{"formula": "HfAgIn2", "sg": "P4/mmm", "xc": "r2SCAN", "cell volume V [Å³]": 81.76, "number of formula units Z": 1, "volume per atom [Å³]": 20.44}
{"formula": "Bi2Ag3Rb2Fr", "sg": "No. 166", "xc": "r2SCAN", "cell volume V (hexagonal axes) [Å³]": 877.3, "number of atoms in the cell": 24}
{"formula": "ZrSeS", "sg": "No. 156", "xc": "r2SCAN0", "cell volume V [Å³]": 76.38, "number of atoms in the cell": 3, "volume per atom [Å³]": 25.46}
{"formula": "PtAg3", "sg": "Cmmm", "xc": "PBEsol", "cell volume V (8 atoms) [Å³]": 129.4}